monoclinic AgInAl4Te8 (C2, monoclinic)
functional: r²SCAN+rVV10
distance to the next valence band: 0.04 eV

cubic Rb6SbO5Cl (F-43m, cubic)
functional: r²SCAN+rVV10
distance to the next valence band: 0.00 eV

orthorhombic CsK2BO3 (Pmmn, orthorhombic)
functional: DFT-r2SCAN
distance to the next valence band: 0.02 eV

cubic Cs2GeCl6 (caesium hexachlorogermanate) (Fm-3m, cubic)
functional: r²SCAN+rVV10
distance to the next valence band: 0.00 eV